We ran v2-sregTM on SmRu2Ge2 (space group I4/mmm) (remark: other calculations of this phase find no net moment) and found that its net moment is 5.65 μB/formula unit.
We ran r2SCAN on trigonal NiPt3 (space group P-3m1) and found that its net magnetic moment is 0.00 μB/formula unit.
When tetragonal Zr8ON4 (space group P-4m2) is calculated with r2SCAN, the total magnetic moment is 0.00 μB/formula unit.
When monoclinic Cu2HgSiTeS3 (space group Cm) is calculated with r2SCAN, the magnetic moment per formula unit is 0.00 μB.